Simulation summary

C10H6Cl6N2Zn (space group P-4b2)
functional: r2SCAN+rVV10
nearest neighbours (C–H): 1.08 Å
nearest neighbours (C–N): 1.34 Å
nearest neighbours (C–C): 1.39 Å
nearest neighbours (C–Cl): 1.73 Å
nearest neighbours (Zn–N): 2.17 Å
nearest neighbours (Zn–Cl): 2.47 Å

HfGeTe (space group P4/nmm, #129)
functional: r2SCAN+rVV10
nearest neighbours (Ge–Ge): 2.73 Å
nearest neighbours (Hf–Ge): 2.84 Å
nearest neighbours (Hf–Te): 2.96 Å

Na2PbPuI8 (space group P2/m, #10)
functional: r2SCAN+U
nearest neighbours (Pu–I): 3.01 Å
nearest neighbours (Na–I): 3.08 Å
nearest neighbours (Pb–I): 3.15 Å

Ag2AmBr8 (space group C2/m, #12)
functional: r2SCAN+rVV10
nearest neighbours (Br–Br): 2.36 Å
nearest neighbours (Ag–Br): 2.59 Å
nearest neighbours (Am–Br): 2.76 Å

K4Cu3F10 (space group I4/mmm, #139)
functional: r²SCAN
nearest neighbours (Cu–F): 1.93 Å
nearest neighbours (K–F): 2.63 Å

CrCo2Pd9 (space group P4/mmm)
functional: r²SCAN
nearest neighbours (Co–Pd): 2.72 Å
nearest neighbours (Cr–Pd): 2.72 Å
nearest neighbours (Pd–Pd): 2.72 Å

CaRhIrO6 (space group P-31c, #163)
functional: r²SCAN
nearest neighbours (Ir–O): 1.94 Å
nearest neighbours (Rh–O): 1.97 Å
nearest neighbours (Ca–O): 2.37 Å

Ca2N2Cl (space group C2/c, #15)
functional: r²SCAN
nearest neighbours (N–N): 1.32 Å
nearest neighbours (Ca–N): 2.22 Å
nearest neighbours (Ca–Cl): 2.87 Å

Ca6Si2Bi (space group Immm, #71)
functional: r²SCAN
nearest neighbours (Si–Si): 2.38 Å
nearest neighbours (Ca–Si): 3.00 Å
nearest neighbours (Ca–Bi): 3.31 Å

Ru3Al2Ge (space group Cmmm, #65)
functional: r²SCAN
nearest neighbours (Ru–Ge): 2.54 Å
nearest neighbours (Ru–Al): 2.58 Å

NaLaOsO6 (space group P312)
functional: r²SCAN
nearest neighbours (Os–O): 1.85 Å
nearest neighbours (Na–O): 2.29 Å
nearest neighbours (La–O): 2.43 Å

K4CoIr3S8 (space group R-3m, #166)
functional: r²SCAN
nearest neighbours (Co–S): 2.35 Å
nearest neighbours (Ir–S): 2.40 Å
nearest neighbours (K–S): 3.08 Å

CaAuGaAl (space group C2/m)
functional: r²SCAN
nearest neighbours (Au–Al): 2.63 Å
nearest neighbours (Ga–Al): 2.67 Å
nearest neighbours (Ca–Au): 2.98 Å

Sr8NiAg2 (space group C2/m)
functional: r2SCAN+rVV10
nearest neighbours (Ag–Ag): 2.86 Å
nearest neighbours (Sr–Ni): 2.87 Å
nearest neighbours (Sr–Ag): 3.20 Å

La6AlGe2 (space group Immm)
functional: r²SCAN
nearest neighbours (Ge–Ge): 2.49 Å
nearest neighbours (La–Ge): 3.08 Å
nearest neighbours (La–Al): 3.28 Å

Rb2KMn3Br9 (space group R-3m)
functional: r2SCAN+U+rVV10
nearest neighbours (Mn–Br): 2.65 Å
nearest neighbours (K–Br): 3.72 Å
nearest neighbours (Rb–Br): 3.72 Å